## C10H10Br6IN2P (space group C2/m)
SevenNet-0+D3(BJ) (machine-learned potential) results
remark: doubtful: it relaxed to a cell whose proportions differ from the given one's by over 8%
volume of the unit cell (Z = 2): 924.5 Å³

## RaBaNi2O6 (space group P-6m2)
r2SCAN+U results
cell volume: 136.2 Å³
number of formula units Z: 1

## NbWSe4 (space group P-6m2)
GFN1-xTB (tight binding) results
unit cell volume (Z = 1): 109.9 Å³

## La2GeTe4 (space group Cc)
r2SCAN+rVV10 results
unit cell volume: 902.7 Å³
number of formula units Z: 4

## Rb4MgO3 (space group P2_1/c)
r2SCAN+rVV10 results
cell volume: 697.0 Å³
number of atoms in the cell: 32
volume per atom: 21.78 Å³

## Ca3(SO4)3·2H2O (space group C2)
r2SCAN results
cell volume: 528.0 Å³
number of atoms in the cell: 48
volume per atom: 11.00 Å³

## Sc2Rh2GaAl3 (space group Cm)
r2SCAN results
cell volume: 269.9 Å³
number of formula units Z: 2

## Cr3S4-type Co3Se4
rev-vdW-DF2 results
unit-cell volume (Z = 2): 222.5 Å³

## ReMn2Ga (space group Fm-3m)
BEEF-vdW results
unit cell volume (Z = 4): 201.0 Å³

## YAuOSe (space group Cmme)
HSE06 results
conventional cell volume (16 atoms): 300.9 Å³

## Al4Cr10O21 (space group R3)
HSE06 results
cell volume (hexagonal axes, 210 atoms): 1951 Å³

## LaIrPt2Si (space group P4mm)
r2SCAN results
cell volume V: 92.30 Å³
number of atoms in the cell: 5

## Be2Si2PBi3 (space group C2)
r2SCAN-L results
volume of the conventional unit cell: 387.3 Å³
number of atoms in the cell: 16

## In2O3 (space group C2/m)
PBEsol results
unit cell volume: 264.6 Å³
number of formula units Z: 4

## CuAuSn (space group F-43m)
GAM results
unit cell volume (12 atoms): 268.9 Å³
volume per atom: 22.41 Å³

## Ga2O3 (space group Cmc21)
r2SCAN+rVV10 results
unit cell volume (20 atoms): 281.0 Å³
volume per atom: 14.05 Å³